Computed values

monoclinic Na2Ni(AsO4)(CO3) (P21/m, #11) by r²SCAN+U shifted to the HSE06 gap -> static refractive index n(0) 1.99, high-frequency dielectric constant 3.96, optical birefringence (λ → ∞) 0.359, birefringence Δn at 589 nm 0.990, threshold energy for direct absorption of 1 per micrometer 1.77 eV
tetragonal BaAg2O4 (I41/a, #88) by r²SCAN shifted to the HSE06 gap -> static refractive index n(0) 2.49, high-frequency dielectric constant 6.22, 589 nm refractive index 2.76, optical birefringence (λ → ∞) 0.404, birefringence Δn at 589 nm 0.534, threshold energy for direct absorption of 1 per micrometer 2.52 eV
monoclinic C8H12MnN10O2 (Cc, #9) by r²SCAN+rVV10 shifted to the HSE06 gap -> static refractive index n(0) 1.65, high-frequency dielectric constant 2.73, 589 nm refractive index 1.67, optical birefringence (λ → ∞) 0.196, birefringence Δn at 589 nm 0.210, Abbe's number 43
tetragonal Na3Li2I3Br2 (I4/mmm, #139) by r²SCAN+rVV10 shifted to the HSE06 gap -> static refractive index n(0) 1.80, high-frequency dielectric constant 3.22, 589 nm refractive index 1.84, optical birefringence (λ → ∞) 0.010, birefringence Δn at 589 nm 0.009, Abbe's number 27
monoclinic C16H15N (P21, #4) by r²SCAN+rVV10 shifted to the HSE06 gap -> static refractive index n(0) 1.86, high-frequency dielectric constant 3.46, 589 nm refractive index 1.95, optical birefringence (λ → ∞) 0.517, birefringence Δn at 589 nm 0.654, Abbe's number 11
cubic mercury pyroantimonate (Fd-3m, #227) by r²SCAN shifted to the HSE06 gap -> static refractive index n(0) 2.13, high-frequency dielectric constant 4.53, 589 nm refractive index 2.23, threshold energy for direct absorption of 1 per micrometer 2.69 eV, computed absorption threshold measured from the band-gap energy 1.21 eV, threshold energy for direct absorption of 10 per micrometer 3.54 eV
rhombohedral Na6NpO6 (R-3, #148) by r²SCAN shifted to the HSE06 gap -> static refractive index n(0) 1.73, high-frequency dielectric constant 2.98, 589 nm refractive index 1.76, optical birefringence (λ → ∞) 0.018, birefringence Δn at 589 nm 0.020, Abbe's number 32
monoclinic Fe2PdBr8 (C2/m, #12) by r²SCAN+U+rVV10 shifted to the HSE06 gap -> static refractive index n(0) 2.11, high-frequency dielectric constant 4.45, 589 nm refractive index 2.31, optical birefringence (λ → ∞) 0.212, birefringence Δn at 589 nm 0.294, threshold energy for direct absorption of 1 per micrometer 2.50 eV
monoclinic CsI2 (C2/m, #12) by r²SCAN+rVV10 shifted to the HSE06 gap -> static refractive index n(0) 2.36, high-frequency dielectric constant 5.55, optical birefringence (λ → ∞) 1.594, birefringence Δn at 589 nm 3.767, threshold energy for direct absorption of 1 per micrometer 2.03 eV, computed absorption threshold measured from the band-gap energy 0.04 eV
monoclinic ZnPuF5 (C2/c, #15) by r²SCAN shifted to the HSE06 gap -> static refractive index n(0) 1.50, high-frequency dielectric constant 2.25, 589 nm refractive index 1.51, optical birefringence (λ → ∞) 0.028, birefringence Δn at 589 nm 0.030, Abbe's number 75
monoclinic SrInF5 (C2/c, #15) by r²SCAN shifted to the HSE06 gap -> static refractive index n(0) 1.54, high-frequency dielectric constant 2.37, 589 nm refractive index 1.55, optical birefringence (λ → ∞) 0.021, birefringence Δn at 589 nm 0.022, Abbe's number 87
β-Zn2P2O7 (C2/m) by r²SCAN shifted to the HSE06 gap -> static refractive index n(0) 1.69, high-frequency dielectric constant 2.87, 589 nm refractive index 1.71, optical birefringence (λ → ∞) 0.023, birefringence Δn at 589 nm 0.024, Abbe's number 76
NASICON-type Na4Hf2Ge3O12 by r²SCAN shifted to the HSE06 gap -> static refractive index n(0) 1.71, high-frequency dielectric constant 2.93, 589 nm refractive index 1.73, optical birefringence (λ → ∞) 0.023, birefringence Δn at 589 nm 0.024, Abbe's number 47
Na3Ca3OsO8 (R-3m) by r²SCAN shifted to the HSE06 gap -> static refractive index n(0) 2.40, high-frequency dielectric constant 5.77, 589 nm refractive index 2.28, optical birefringence (λ → ∞) 0.431, birefringence Δn at 589 nm 0.112, threshold energy for direct absorption of 1 per micrometer 1.28 eV
monoclinic SrHfTe3 (C2/m, #12) by r²SCAN shifted to the HSE06 gap + SOC -> static refractive index n(0) 2.88, high-frequency dielectric constant 8.28, 589 nm refractive index 3.88, optical birefringence (λ → ∞) 0.292, birefringence Δn at 589 nm 1.141, threshold energy for direct absorption of 1 per micrometer 1.66 eV
orthorhombic potassium metasilicate (Cmce, #64) by r²SCAN shifted to the HSE06 gap -> static refractive index n(0) 1.56, high-frequency dielectric constant 2.44, 589 nm refractive index 1.58, optical birefringence (λ → ∞) 0.009, birefringence Δn at 589 nm 0.010, Abbe's number 68; vs lab value: K2SiO3 (phase not stated): refractive index 1.52 (at 589 nm, least principal value, 298 K)